Calculated properties

CdCa₂O₃ [Immm]
functional: WC
unit cell volume (12 atoms): 169.9 Å³

LaY5In6 [Immm]
functional: r2SCAN
unit cell volume: 652.8 Å³
number of formula units Z: 2